DFT results

At the r2SCAN meta-GGA level, MgGa2 [P63/mmc] shows a magnetic moment of 0.00 μB per formula unit. According to DFT (PBE), Cs13Au4Bi3 [R3, #146] has a net magnetic moment of 0.00 μB per formula unit. At the r2SCAN meta-GGA level, ErPdAl [Pnma] (remark: 4f moments left out) shows a magnetic moment of 0.00 μB/formula unit. According to HSE06 hybrid DFT, Cs2Be2O3 [I2_13, #199] has a total magnetic moment of 0.00 μB/formula unit. At the r2SCAN+rVV10 level, SrPtI6 [C2/c, #15] shows a net magnetic moment of 0.00 μB/formula unit. According to r2SCAN+rVV10, neodymium diantimonide [Cmce, #64] (remark: 4f moments left out) has a net magnetic moment per formula unit of 0.00 μB. At the SCAN level, Fe2Pt3CoNi2 [Pmm2] (remark: another spin order may be lower) shows a total spin moment of 11.22 μB/formula unit. According to r2SCAN+rVV10, BaBO2Cl [P21] has a total magnetic moment of 0.00 μB per formula unit.